[DFT (r2SCAN)] SnIr2Mg8 (Immm): energy above hull = 48 meV/atom, cohesive energy = 3.11 eV/atom, states at Fermi level = 0.31 per eV per atom, unenhanced Sommerfeld coefficient = 8.1 mJ/(mol K²), density = 5.53 g/cm³, formation energy with spin-orbit coupling = -0.266 eV/atom
[DFT (r2SCAN)] AuIr5S8 (F-43m): energy above hull = 135 meV/atom, cohesive energy = 4.83 eV/atom, states at Fermi level = 0.40 per eV per atom, unenhanced Sommerfeld coefficient = 13.0 mJ/(mol K²), density = 9.49 g/cm³, formation energy with spin-orbit coupling = -0.355 eV/atom
[DFT (r2SCAN)] Cu2CoSc8 (C2/m): energy above hull = 2 meV/atom, cohesive energy = 4.23 eV/atom, states at Fermi level = 0.53 per eV per atom, unenhanced Sommerfeld coefficient = 13.8 mJ/(mol K²), density = 4.12 g/cm³
[DFT (r2SCAN)] Cr3Mn3S8 (R-3m): energy above hull = 12 meV/atom, cohesive energy = 4.19 eV/atom, states at Fermi level = 0.24 per eV per atom, unenhanced Sommerfeld coefficient = 7.8 mJ/(mol K²), density = 3.69 g/cm³
[DFT (r2SCAN)] AgAsSeS (Pm): energy above hull = 23 meV/atom, cohesive energy = 2.95 eV/atom, states at Fermi level = 0.008 per eV per atom, unenhanced Sommerfeld coefficient = 0.076 mJ/(mol K²), density = 5.48 g/cm³
[r2SCAN+rVV10] In4SnTe5 (I4/mmm): energy above hull = 47 meV/atom, cohesive energy = 3.02 eV/atom, states at Fermi level = 0.50 per eV per atom, unenhanced Sommerfeld coefficient = 11.7 mJ/(mol K²), density = 6.71 g/cm³, formation energy with spin-orbit coupling = -0.354 eV/atom
[DFT (r2SCAN)] GeVO2 (R-3m): energy above hull = 184 meV/atom, cohesive energy = 5.38 eV/atom, states at Fermi level = 0.18 per eV per atom, unenhanced Sommerfeld coefficient = 1.68 mJ/(mol K²), density = 5.43 g/cm³
[DFT (r2SCAN)] Ga3IrY3Si2 (P-62m): energy above hull = 62 meV/atom, cohesive energy = 5.00 eV/atom, states at Fermi level = 0.22 per eV per atom, unenhanced Sommerfeld coefficient = 4.59 mJ/(mol K²), density = 6.97 g/cm³, formation energy with spin-orbit coupling = -0.849 eV/atom
[DFT (r2SCAN)] RhPd3Pt3 (R-3): energy above hull = 24 meV/atom, cohesive energy = 4.98 eV/atom, states at Fermi level = 1.17 per eV per atom, unenhanced Sommerfeld coefficient = 19.25 mJ/(mol K²), density = 15.95 g/cm³, formation energy with spin-orbit coupling = -0.015 eV/atom
[r2SCAN+rVV10] La4SiTeSe2 (P2/m): energy above hull = 28 meV/atom, cohesive energy = 5.54 eV/atom, states at Fermi level = 0.40 per eV per atom, unenhanced Sommerfeld coefficient = 7.52 mJ/(mol K²), density = 5.97 g/cm³, formation energy with spin-orbit coupling = -1.835 eV/atom
[DFT (r2SCAN)] Pd3RhBa2As4 (P-4m2): energy above hull = 58 meV/atom, cohesive energy = 4.14 eV/atom, states at Fermi level = 0.57 per eV per atom, unenhanced Sommerfeld coefficient = 13.4 mJ/(mol K²), density = 7.88 g/cm³
[DFT (r2SCAN)] AlFePt2 (Pmmm): energy above hull = 50 meV/atom, cohesive energy = 5.58 eV/atom, states at Fermi level = 0.47 per eV per atom, unenhanced Sommerfeld coefficient = 4.44 mJ/(mol K²), density = 13.9 g/cm³, formation energy with spin-orbit coupling = -0.653 eV/atom